{"formula": "LiNO3", "sg": "R-3c, no. 167", "xc": "r²SCAN+rVV10", "unit cell volume (hexagonal axes, Z = 6) [Å³]": 276.3}
{"formula": "Sr2YbTaO6 (strontium ytterbium tantalum oxide)", "sg": "P2_1/c, no. 14", "xc": "r²SCAN", "volume of the unit cell [Å³]": 276.6, "number of formula units Z": 2}
{"formula": "V3Nb5 intermetallic", "sg": "P4/mmm, no. 123", "xc": "OFR2", "volume of the unit cell (Z = 1) [Å³]": 128.0}
{"formula": "BaZrAs2 (barium zirconium arsenide)", "sg": "P6_3/mmc, no. 194", "xc": "vdW-DF2", "unit-cell volume [Å³]": 233.3, "number of atoms in the cell": 8}
{"formula": "Hf2BSe", "sg": "P63/mmc", "xc": "LDA", "unit cell volume (8 atoms) [Å³]": 128.3}
{"formula": "CaFe2Si2N", "sg": "I4/mmm, no. 139", "xc": "MACE-MPA-0 (machine-learned potential)", "unit cell volume (Z = 2) [Å³]": 160.2, "volume per atom [Å³]": 13.35}
{"formula": "Ti2Sb (titanium antimonide)", "sg": "Pnma, no. 62", "xc": "r²SCAN", "unit cell volume [Å³]": 225.7, "number of atoms in the cell": 12}
{"formula": "ScBP2", "sg": "P-3m1", "xc": "PBEsol", "conventional cell volume [Å³]": 117.6, "number of formula units Z": 2}
{"formula": "antiperovskite Sr3SnO", "sg": "Pm-3m, no. 221", "xc": "PET-MAD-S 1.6 (machine-learned potential)", "unit cell volume (5 atoms) [Å³]": 136.9}
{"formula": "BaCI", "sg": "P-3m1, no. 164", "xc": "SCAN", "unit cell volume (Z = 2) [Å³]": 222.5, "volume per atom [Å³]": 37.09}
{"formula": "Sr3Pb4Te7 (strontium lead telluride)", "sg": "R3, no. 146", "xc": "r²SCAN+rVV10", "volume of the conventional unit cell (hexagonal axes) [Å³]": 1494, "number of formula units Z": 3}
{"formula": "Hf2ZrSnO8 (hafnium zirconium tin oxide)", "sg": "I-42m, no. 121", "xc": "PBEsol", "unit-cell volume (24 atoms) [Å³]": 266.9, "volume per atom [Å³]": 11.12}